DFT-r2SCAN predicts that Li2Se2 (P63/mmc) has a conventional cell volume of 155.9 Å³ and a number of formula units Z of 2.

DFT (LDA) gives monoclinic ordered SiSe0.5S1.5 (Cm, monoclinic) a unit cell volume (12 atoms) of 283.5 Å³.